Calculations on Zn4SnSe5 (space group I4/mmm) with r²SCAN yield a theoretical density of 6.277 g cm⁻³, an avg. NN distance rNN of 2.620 Å, an a of 3.872 Å, a unit-cell edge length c of 27.35 Å and a mean bond length between the Zn site and its 6 nearest neighbours of 2.726 Å.
With r²SCAN, we obtain for antifluorite diberyllium carbide a theoretical density of 2.47 g cm⁻³ and an energy above the convex hull of competing phases of -277 meV per atom. When it is measured, the density is 2.44 g/cm³ (given as specific gravity).
Calculations on Zr31N32 (space group Pm-3m) with r²SCAN yield a theoretical density of 7.08 g cm⁻³, an energy above the convex hull of competing phases of 14 meV per atom, an E_coh per atom of 7.16 eV atom⁻¹ and a D(EF) of 0.32 per eV per atom.
Calculations on MgBe2P2 (space group P-3m1) with r²SCAN+rVV10 yield a theoretical density of 2.44 g cm⁻³ and an E_coh per atom of 3.92 eV atom⁻¹.
Calculations on Ca2YC6 (space group I4/mmm) with GGA-PBEsol yield a theoretical density of 3.08 g cm⁻³, an energy above the convex hull of competing phases of 178 meV per atom and a D(EF) of 0.14 per eV per atom.
Calculations on non-crystalline Ge-doped In2O3 (15 cation % Ge) with r²SCAN+rVV10 (remark: a learned potential made the glass) yield a density (d) of 6.533 g cm⁻³, an E of 106.231 GPa, an average cation coordination number of 5.500, an avg. bond length of 2.116 Å and a formation energy per atom (E_form) of -1.785 eV atom⁻¹.